First-principles data

Crystal; Space group; Functional; Curie temperature [K]; Mean-field ordering temperature [K]; Weiss temperature θ_W [K]; Spin wave (SW) bandwidth W_SW [meV]; Spin-wave stiffness [meV Å²]; Exchange stiffness [pJ/m]
Ag3PdF6; P21/c; r2SCAN meta-GGA; 19; 24; 24; 19; 74; 0.21